Crystal & Space group & Theory & Remark & Result \\
\hline
Sn3Ge20 & Pm-3n & r²SCAN+rVV10 & - & total spin moment 0.00 μB/formula unit \\
Ba3Ca2O12SrW2 & P1, #1 & r²SCAN+rVV10 & - & magnetic moment per formula unit 0.00 μB \\
Br2CsCu & Cmcm, #63 & r²SCAN+rVV10 & - & magnetic moment 0.00 μB/formula unit \\
NiPt3Zn4 & I4/mmm, #139 & r2SCAN meta-GGA & - & total magnetic moment 0.00 μB/formula unit \\
Ir2Ru2V & C2/c, #15 & r2SCAN meta-GGA & - & total magnetic moment per formula unit 0.00 μB \\
C2KN4Sc & Pbcn, #60 & r2SCAN meta-GGA & - & total magnetic moment per formula unit 0.00 μB \\
CoNiO6Y2 & P-6m2, #187 & DFT (PBE) & not the ground state & magnetic moment 2.18 μB/formula unit \\
AlCrMnW & F-43m, #216 & r2SCAN meta-GGA & - & magnetic moment 2.01 μB per formula unit \\